Computed values

Y₆As₃P₂S (C2/m)
functional: r²SCAN
remark: metallic, and in good metals electrons carry most of the heat
bulk over shear modulus: 1.42
longitudinal sound speed: 5.82 km/s
transverse sound speed: 3.51 km/s
mean sound speed: 3.88 km/s
Debye temperature: 403 K
minimum lattice thermal conductivity: 0.87 W/(m K)

Ba2AlSn3 (Cm)
functional: r²SCAN
remark: metallic, and in good metals electrons carry most of the heat
bulk over shear modulus: 1.48
longitudinal sound speed: 3.67 km/s
transverse sound speed: 2.19 km/s
mean sound speed: 2.42 km/s
Debye temperature: 222 K
minimum lattice thermal conductivity: 0.42 W/(m K)

Ga₂Ca₃ (C2/c)
functional: r²SCAN
remark: metallic, and in good metals electrons carry most of the heat
bulk over shear modulus: 1.88
longitudinal sound speed: 4.39 km/s
transverse sound speed: 2.45 km/s
mean sound speed: 2.72 km/s
Debye temperature: 270 K
minimum lattice thermal conductivity: 0.57 W/(m K)

Mn₂Fe₃SbP₆O₂₄ (R3)
functional: r2SCAN+U
bulk over shear modulus: 2.37
longitudinal sound speed: 7.76 km/s
transverse sound speed: 4.03 km/s
mean sound speed: 4.51 km/s
Debye temperature: 579 K
minimum lattice thermal conductivity: 1.6 W/(m K)

ZnH₂Se₂O₈ (P2₁/c)
functional: r²SCAN
bulk over shear modulus: 1.80
longitudinal sound speed: 4.15 km/s
transverse sound speed: 2.35 km/s
mean sound speed: 2.61 km/s
Debye temperature: 338 K
minimum lattice thermal conductivity: 0.93 W/(m K)

AlRhO3 (P63/mmc)
functional: r²SCAN
bulk over shear modulus: 2.08
longitudinal sound speed: 8.16 km/s
transverse sound speed: 4.41 km/s
mean sound speed: 4.92 km/s
Debye temperature: 683 K
minimum lattice thermal conductivity: 2.1 W/(m K)

CsH2PO2 (Pnma)
functional: r²SCAN
bulk over shear modulus: 3.45
longitudinal sound speed: 2.34 km/s
transverse sound speed: 1.07 km/s
mean sound speed: 1.20 km/s
Debye temperature: 136 K
minimum lattice thermal conductivity: 0.36 W/(m K)

hexagonal CdTe
functional: r2SCAN+rVV10
bulk over shear modulus: 3.24
longitudinal sound speed: 3.22 km/s
transverse sound speed: 1.51 km/s
mean sound speed: 1.70 km/s
Debye temperature: 155 K
minimum lattice thermal conductivity: 0.33 W/(m K)
experiment: CdTe (zincblende, F-43m): longitudinal speed of sound 3.4 km/s (300 K), transverse speed of sound 1.7 km/s (300 K), Debye temperature 160 K (calorimetric, low-temperature limit)

LaYCo2Si4 (Amm2)
functional: r²SCAN
remark: metallic, and in good metals electrons carry most of the heat
bulk over shear modulus: 1.86
longitudinal sound speed: 6.05 km/s
transverse sound speed: 3.38 km/s
mean sound speed: 3.77 km/s
Debye temperature: 436 K
minimum lattice thermal conductivity: 1.1 W/(m K)

Hf7P4 (C2/m)
functional: r²SCAN
remark: metallic, and in good metals electrons carry most of the heat
bulk over shear modulus: 1.99
longitudinal sound speed: 4.74 km/s
transverse sound speed: 2.60 km/s
mean sound speed: 2.90 km/s
Debye temperature: 330 K
minimum lattice thermal conductivity: 0.81 W/(m K)

InTiIrO6 (P42nm)
functional: r²SCAN
bulk over shear modulus: 2.51
longitudinal sound speed: 6.85 km/s
transverse sound speed: 3.49 km/s
mean sound speed: 3.92 km/s
Debye temperature: 519 K
minimum lattice thermal conductivity: 1.5 W/(m K)

Ir₆YCaB₄ (Pmmm)
functional: r²SCAN
remark: metallic, and in good metals electrons carry most of the heat
bulk over shear modulus: 1.77
longitudinal sound speed: 5.65 km/s
transverse sound speed: 3.21 km/s
mean sound speed: 3.57 km/s
Debye temperature: 448 K
minimum lattice thermal conductivity: 1.2 W/(m K)

BiLa₂K₃S₆ (C2/m)
functional: r2SCAN+rVV10
bulk over shear modulus: 1.69
longitudinal sound speed: 4.43 km/s
transverse sound speed: 2.55 km/s
mean sound speed: 2.83 km/s
Debye temperature: 277 K
minimum lattice thermal conductivity: 0.57 W/(m K)

InIr₄La₂Sb₃ (P4̄m2)
functional: r²SCAN
remark: metallic, and in good metals electrons carry most of the heat
bulk over shear modulus: 3.61
longitudinal sound speed: 4.07 km/s
transverse sound speed: 1.83 km/s
mean sound speed: 2.06 km/s
Debye temperature: 220 K
minimum lattice thermal conductivity: 0.55 W/(m K)

Ru₃NbTi₂ (P4/mmm)
functional: r²SCAN
remark: metallic, and in good metals electrons carry most of the heat
bulk over shear modulus: 2.36
longitudinal sound speed: 6.37 km/s
transverse sound speed: 3.31 km/s
mean sound speed: 3.71 km/s
Debye temperature: 449 K
minimum lattice thermal conductivity: 1.2 W/(m K)

GaAlV2O6 (R3)
functional: r2SCAN+U
bulk over shear modulus: 2.85
longitudinal sound speed: 8.14 km/s
transverse sound speed: 3.98 km/s
mean sound speed: 4.47 km/s
Debye temperature: 625 K
minimum lattice thermal conductivity: 2.0 W/(m K)